Calculated properties

Within PBE, YScB2N4 in Cm is found to have a unit-cell volume of 200.7 Å³ and a number of formula units Z of 2.
ZrTiNi in P4/nmm was studied in BLYP, where its conventional cell volume (Z = 2) equals 103.7 Å³.
Within SevenNet-l3i5 (machine-learned potential), Cu3Al in P4/mmm is found to have a cell volume V of 49.82 Å³ and a number of formula units Z of 1.
Within r²SCAN+SOC, NbWCN in I41md is found to have a conventional cell volume of 172.7 Å³ and a number of formula units Z of 4.
Within r²SCAN+rVV10, TlYSe2 in P63/mmc is found to have a unit cell volume (8 atoms) of 231.4 Å³.
Ca3ScSe4 in P4/mmm was studied in r²SCAN, where its unit-cell volume (8 atoms) equals 195.6 Å³.
LaAl2Sn2 in Fmmm was studied in HSE06, where its volume of the conventional unit cell (20 atoms) equals 502.0 Å³.
Within HSE06, Lu2BiOF7 in P1 is found to have a unit cell volume of 147.5 Å³, a number of atoms in the cell of 11 and a volume per atom of 13.41 Å³.